{"formula": "orthorhombic TiMoSi2 (titanium molybdenum silicide)", "sg": "No. 71", "xc": "MACE-MPA-0 (machine-learned potential)", "formation energy [eV per atom]": -0.39}
{"formula": "orthorhombic Pt-Li compound PtLi", "sg": "No. 59", "xc": "SevenNet-l3i5 (machine-learned potential)", "formation energy [eV per atom]": -0.43}
{"formula": "monoclinic BaAg2SiSe3S", "sg": "No. 8", "xc": "r2SCAN+rVV10", "formation energy [eV per atom]": -0.95}
{"formula": "orthorhombic Yb4Ni2C5 (ytterbium nickel carbide)", "sg": "No. 25", "xc": "DFT (r2SCAN)", "formation energy [eV per atom]": -0.29}